Simulation summary

Task: estimate the r²SCAN result for cubic ZnY3C (space group Pm-3m, No. 221).
Answer: magnetization M 0.21 Bohr magnetons per atom

Q: What does r²SCAN+U give for Sr12Ti8O27 (space group P-1)?
A: The E(VB) − E(VB−1) in the spin channel of the valence-band maximum is 0.00 eV.

Q: What does r²SCAN give for orthorhombic IrRhGe2 (space group Pmn21, No. 31)?
A: The bare intraband plasma frequency ħω_p is 4.70 eV, the smallest eigenvalue of the unscreened plasma frequency tensor is 3.02 eV, the lowest-energy plasmon is 20.92 eV, the percentage of solar radiation absorbed by an opaque slab is 51 %, the luminous transmittance of a 10 nm thick film is 26 % and the width of the energy range where the principal components of Re ε differ in sign is 0.26 eV.

Task: estimate the r²SCAN + spin-orbit coupling result for n-type carriers in rhombohedral Ge8Te7Se (space group R3m, No. 160) (remark: The undoped crystal's own electrons and holes change the coefficient by 10 μV/K or more up to 10¹⁹ per cm³ at 600 K and up to 10¹⁹ at 900 K, and the second set's often at heavier doping and lower temperature too. Those values, of which some even have their sign reversed, hang on the gap, and on giving electrons and holes the same relaxation time. r2SCAN usually makes a gap too narrow. HSE06 gives these bands a gap of 0.52 eV).
Answer: maximum power factor divided by relaxation time at 300 K 20 ×10¹⁰ W/(m K² s), maximum power factor divided by relaxation time at 600 K 73 ×10¹⁰ W/(m K² s) and maximum power factor divided by relaxation time at 900 K 140 ×10¹⁰ W/(m K² s)

Task: estimate the r²SCAN result for hexagonal Mo3KSe3 (space group P63/m, No. 176).
Answer: CIELAB lightness L* 68, CIELAB red-green coordinate a* -1, b* coordinate in CIELAB colour space -4 and chroma in the CIE L*a*b* colour space 4

Q: What does r²SCAN give for cubic RuHfBa2O6 (space group Fm-3m, No. 225)?
A: The unsigned on-site spin magnetic moment (Ru, w/ SOC) is 1.13 μB and the net spin magnetisation including spin-orbit coupling is 1.99 μB per formula unit.

Q: What does Boltzmann equation in the hybrid HSE06 give for rhombohedral PtFe3BaSb12 (space group R-3, No. 148) (temperature: 300, grain: 50)?
A: The orientationally averaged κph at T = 300 K from the BTE with HSE06 force constants is 8.26 W/(m·K), the κL along the lowest-κ direction at 300 K (HSE06, BTE) is 8.21 W/(m·K), the ratio of maximum to minimum directional lattice thermal conductivity at 300 K from the Boltzmann transport equation with HSE06 is 1.02, the avg. phonon linewidth/frequency (300 K, BTE, HSE06) is 0.46 %, the relative weight of the Wigner coherence term in κ_lat at 300 K (BTE with the HSE06 hybrid functional) is 1.75 % and the κl,avg (HSE06, T = 300 K, grain size 50 nm) is 3.2 W/(m·K).

Task: estimate the r²SCAN with HSE06 band edges result for an ytterbium atom occupying a silver lattice site in tetragonal AlZn2AgS4 (space group I-42m, No. 121).
Answer: N_unpaired (q = +2) 1 and N_unpaired (q = +1) 0.00

Q: What does r²SCAN give for orthorhombic Co5Ta (space group Cmmm, No. 65)?
A: The DOS within ~0.2 eV of EF is 0.623 states/eV per atom, the spin polarization near EF is -63.33 % and the maximum site-projected spin moment is 1.747 μB.

Q: What does r²SCAN give for trigonal HfTlNaF6 (space group P-31c, No. 163)?
A: The convex hull distance ΔE_hull is 36 meV atom⁻¹, the energy of cohesion is 5.03 eV/atom, the calculated density is 5.12 g cm⁻³ and the formation energy per atom including spin-orbit coupling is -3.359 eV/atom.

Task: estimate the r²SCAN result for monoclinic V3InO9 (space group C2/c, No. 15).
Answer: V–O nearest-neighbor distance 1.65 angstrom and In–O nearest-neighbor distance 2.13 angstrom

Q: What does r²SCAN+rVV10 give for monoclinic C8H8OS (space group P21/c, No. 14)?
A: The convex hull distance ΔE_hull is 213 meV atom⁻¹, the energy of cohesion is 4.87 eV/atom and the calculated density is 1.46 g cm⁻³.